Computed values

* orthorhombic bismuth oxide (Pccn, No. 56): Meep, on r²SCAN with the gap of HSE06 zone efficiency of a planar lens at 532 nm 43.1 %
* sulvanite NbCu3Te4 (P-43m, No. 215): Meep, on r²SCAN with the gap of HSE06 zone efficiency of a planar lens at 532 nm 19.4 %